DFT results

ZnCm2Po2O6(SO4)2 in P-1 was studied in r²SCAN, where its E<sub>form</sub> equals -1.98 eV atom⁻¹.
tetragonal FeNi<sub>15</sub>Sb<sub>4</sub> in P4/mmm, no. 123 was studied in r²SCAN, where its E<sub>form</sub> equals -0.09 eV atom⁻¹.
Within r2SCAN+rVV10, tetragonal Ru<sub>4</sub>PtAl<sub>5</sub> in P4/mmm, no. 123 is found to have an E<sub>form</sub> of -0.81 eV atom⁻¹.
cubic Li<sub>6</sub>HgI<sub>8</sub> in Fm-3m, no. 225 was studied in r2SCAN+rVV10, where its E<sub>form</sub> equals -1.15 eV atom⁻¹.
Within r²SCAN, orthorhombic PdSnTe in Pbca, no. 61 is found to have an E<sub>form</sub> of -0.45 eV atom⁻¹.
Within r²SCAN, monoclinic BaNiSn in C2/m, no. 12 is found to have an E<sub>form</sub> of -0.49 eV atom⁻¹.
Within rev-vdW-DF2, ZrSn2S2Se4 in C2/m is found to have an E<sub>form</sub> of -0.66 eV atom⁻¹.
tetragonal Sc<sub>2</sub>RuCu in P4/mmm, no. 123 was studied in r²SCAN, where its E<sub>form</sub> equals -0.47 eV atom⁻¹.
Within r2SCAN+rVV10, monoclinic Ge<sub>2</sub>WO<sub>5</sub> in Cc, no. 9 is found to have an E<sub>form</sub> of -1.80 eV atom⁻¹.
rhombohedral Ti<sub>3</sub>NbN<sub>4</sub> in R-3m, no. 166 was studied in r²SCAN, where its E<sub>form</sub> equals -1.80 eV atom⁻¹.
trigonal Ba<sub>3</sub>SnGe<sub>2</sub>O<sub>8</sub> in P-3m1, no. 164 was studied in r²SCAN, where its E<sub>form</sub> equals -2.34 eV atom⁻¹.
Within GGA-PBEsol, tetragonal Pb<sub>4</sub>ZnS<sub>5</sub> in I4, no. 79 is found to have an E<sub>form</sub> of -0.52 eV atom⁻¹.
Within rev-vdW-DF2, monoclinic TiRu<sub>2</sub>CN<sub>2</sub> in Cm, no. 8 (remark: doubtful: it includes the strain energy of another functional's geometry) is found to have an E<sub>form</sub> of -0.24 eV atom⁻¹.
rhombohedral HgIn<sub>4</sub>Bi<sub>4</sub>Se in R3m, no. 160 was studied in HSE06, where its E<sub>form</sub> equals -0.12 eV atom⁻¹.
Within SOGGA11, Ru5NiPt2 in C2/m (remark: doubtful: it includes the strain energy of another functional's geometry) is found to have an E<sub>form</sub> of 0.09 eV atom⁻¹.
hexagonal MgPdGa in P-6m2, no. 187 was studied in PET-OMat-S (machine-learned potential), where its E<sub>form</sub> equals -0.57 eV atom⁻¹.
Within r²SCAN, orthorhombic Tl<sub>2</sub>BiF<sub>5</sub> in Immm, no. 71 is found to have an E<sub>form</sub> of -2.22 eV atom⁻¹.
rhombohedral KTbTeSe in R3m, no. 160 was studied in r2SCAN+rVV10, where its E<sub>form</sub> equals -1.85 eV atom⁻¹.
Within r2SCAN+rVV10, monoclinic C<sub>9</sub>H<sub>6</sub>BrNO in C2/c, no. 15 is found to have an E<sub>form</sub> of -0.09 eV atom⁻¹.
orthorhombic Ti<sub>6</sub>Fe<sub>24</sub>AlSi<sub>17</sub> in Immm, no. 71 was studied in r²SCAN, where its E<sub>form</sub> equals -0.41 eV atom⁻¹.
monoclinic LaCoGa in P2<sub>1</sub>/c, no. 14 was studied in r²SCAN, where its E<sub>form</sub> equals -0.39 eV atom⁻¹.
cubic RuPt<sub>7</sub> in Fm-3m, no. 225 was studied in optB88-vdW (remark: doubtful: it includes the strain energy of another functional's geometry), where its E<sub>form</sub> equals 0.04 eV atom⁻¹.
triclinic Li<sub>2</sub>Ag<sub>4</sub>P<sub>6</sub>O<sub>18</sub>·2H<sub>2</sub>O in P-1, no. 2 was studied in r²SCAN, where its E<sub>form</sub> equals -1.80 eV atom⁻¹.
rhombohedral Sb<sub>2</sub>TeI in R-3m, no. 166 was studied in r2SCAN+rVV10, where its E<sub>form</sub> equals -0.17 eV atom⁻¹.
Within r2SCAN+rVV10, trigonal CaZn<sub>2</sub>P<sub>2</sub> in P-3m1, no. 164 is found to have an E<sub>form</sub> of -0.84 eV atom⁻¹.
Within r²SCAN, FeIr6Ga in P4/mmm is found to have an E<sub>form</sub> of -0.08 eV atom⁻¹.
Within r²SCAN, tetragonal InTaO<sub>4</sub> in I4<sub>1</sub>/a, no. 88 is found to have an E<sub>form</sub> of -2.53 eV atom⁻¹.
tetragonal CaNiAuSi<sub>2</sub> in I-4m2, no. 119 was studied in LDA, where its E<sub>form</sub> equals -0.60 eV atom⁻¹.
Within r2SCAN+rVV10, AlTe in P-6m2 is found to have an E<sub>form</sub> of -0.44 eV atom⁻¹.
Within r2SCAN+rVV10, Cs5RbCl6 in C2/m is found to have an E<sub>form</sub> of -2.29 eV atom⁻¹.
ScGeS3 in R-3 was studied in r2SCAN+rVV10, where its E<sub>form</sub> equals -1.24 eV atom⁻¹.
Within r²SCAN, ThCu2Sn in P63/mmc is found to have an E<sub>form</sub> of -0.42 eV atom⁻¹.